{"compound": "Be(CN)2", "space_group": "P42nm", "method": "BSE on r²SCAN", "Be K-edge linear dichroism [Mb]": 2.6, "BSE core-exciton binding energy of the first Be K-edge peak [eV]": 2.8}